DFT results

Calculations on MnSO4 [Cmcm] with RPBE yield a cell volume of 319.9 Å³, a number of atoms in the cell of 24 and a volume per atom of 13.33 Å³.
Calculations on BaCrS2Br [P4/mmm] with r2SCAN+rVV10 yield a cell volume (5 atoms) of 116.1 Å³ and a volume per atom of 23.21 Å³.
Calculations on Au2NiAg3In2 [C222] with r²SCAN yield a cell volume of 277.5 Å³ and a number of atoms in the cell of 16.
Calculations on Sn2SiC3 [Imm2] with r²SCAN yield a cell volume (Z = 2) of 167.2 Å³.
Calculations on Y2AgSi2 [C2/m] with r²SCAN yield a cell volume of 415.2 Å³ and a number of atoms in the cell of 20.
Calculations on YNiGe2 [Cmcm] with r²SCAN yield a cell volume of 281.1 Å³, a number of formula units Z of 4 and a volume per atom of 17.57 Å³.
Calculations on PbB2ZrSO5 [P1] with SevenNet-l3i5 (machine-learned potential) yield a cell volume of 144.8 Å³, a number of atoms in the cell of 10 and a volume per atom of 14.48 Å³.
Calculations on TiAlO3 [R3c] with MACE-MPA-0 (machine-learned potential) yield a cell volume (hexagonal axes, 30 atoms) of 288.6 Å³.